Compound & Symmetry & Method & Result & lab value \\
\hline
Al₃Ba₁₀Ge₇ & P6₃/mcm & r2SCAN & elastic shear modulus 18.4 GPa; Young's modulus 46.2 GPa; Poisson's ratio ν 0.26; mass density 4.72 g/cm^3; B 31.3 GPa; universal elastic anisotropy index 0.15 & density = 4.77 g/cm³ (direct density measurement) \\
KRh2P2 & I4/mmm & r2SCAN & elastic shear modulus 37.2 GPa; Young's modulus 92.6 GPa & - \\